Calculated properties

When NaLiMoO4 (Imma) is calculated with r2SCAN meta-GGA, the unit cell volume (Z = 4) is 337.4 Å³ and the volume per atom is 12.05 Å³.

When orthorhombic Zr2O (Pnnm, orthorhombic) is calculated with r2SCAN meta-GGA, the unit cell volume is 95.31 Å³, the number of atoms in the cell is 6 and the volume per atom is 15.89 Å³.

When orthorhombic Ba6VMn3O14 (Amm2, orthorhombic) is calculated with PBE+U, the unit cell volume is 685.9 Å³ and the number of formula units Z is 2.

We ran r2SCAN meta-GGA on W (Cccm) and found that its unit cell volume is 195.9 Å³, its number of atoms in the cell is 12 and its volume per atom is 16.32 Å³.